| Crystal | Space group | Method | Result |
|---|---|---|---|
| orthorhombic Au₃ZnAl | Cmcm, No. 63 | DFT (r2SCAN) | hull distance 42 meV atom⁻¹; atomization energy per atom 3.31 eV per atom; DOS at the Fermi level 0.23 per eV per atom; unrenormalised electronic heat capacity coefficient 2.70 mJ/(mol K²); density 14.07 g/cc; heat of formation with spin-orbit effects included -0.256 eV per atom |
| orthorhombic Mn₂PdAu₃ | Cmmm, No. 65 | DFT (r2SCAN) | hull distance 32 meV atom⁻¹; atomization energy per atom 3.80 eV per atom; DOS at the Fermi level 0.41 per eV per atom; unrenormalised electronic heat capacity coefficient 5.82 mJ/(mol K²); density 13.71 g/cc; heat of formation with spin-orbit effects included -0.340 eV per atom |
| CaYCo | Cmcm | DFT (r2SCAN) | hull distance 39 meV atom⁻¹; atomization energy per atom 3.68 eV per atom; DOS at the Fermi level 0.59 per eV per atom; unrenormalised electronic heat capacity coefficient 4.17 mJ/(mol K²); density 3.66 g/cc |
| trigonal MgPdInSn | P3m1, No. 156 | DFT (r2SCAN) | hull distance 74 meV atom⁻¹; atomization energy per atom 3.23 eV per atom; DOS at the Fermi level 0.33 per eV per atom; unrenormalised electronic heat capacity coefficient 3.08 mJ/(mol K²); density 6.58 g/cc; heat of formation with spin-orbit effects included -0.366 eV per atom |